r²SCAN gives MgIn2Se4 [P-1] a static dielectric constant of 9.4.
GGA-PBEsol predicts that Al2GaB3N6 [No. 156] has a static dielectric constant of 10.2.
GGA-PBEsol gives Al5ScN6 [No. 146] a static dielectric constant of 10.0.
r²SCAN+rVV10 gives PbI2 [Pnma] a static dielectric constant of 29.9. Measurements on PbI2 (P-3m1) find a static permittivity of 20.8 (at 0.5-1 MHz).
GGA-PBE gives fluorite-type SrCl2 [No. 225] ((001) in-plane biaxial strain of +1%) a static dielectric constant of 9.0. In the lab, unstrained SrCl2 (Fm-3m) shows a static permittivity of 9.2 (at 3.75 MHz).
GGA-PBE predicts that InAg3Li4S4 [P-43m] (remark: doubtful) has a static dielectric constant of 21.3.
GGA-PBEsol gives aragonite CaCO3 [No. 62] a static dielectric constant of 10.2. Measurements on it find a static permittivity of 8.67 (aragonite, at 1 MHz).
GGA-PBEsol predicts that TiZrSr2O6 [No. 99] has a static dielectric constant of 60.9.
r²SCAN predicts that MgSrLi2Sb2 [No. 156] has a static dielectric constant of 17.1.
r²SCAN gives TiO2 [P2/m] a static dielectric constant of 197.5. In the lab, TiO2 (tetragonal) shows a static permittivity of 100 (at 1 MHz).
GGA-PBE predicts that marcasite-type OsP2 (uniaxial strain ε = -0.8% along [010]) (remark: doubtful) has a static dielectric constant of 30.3.
GGA-PBEsol predicts that PdNa2C2 [No. 164] ((0001) in-plane biaxial strain of -2%) (remark: doubtful) has a static dielectric constant of 12.0.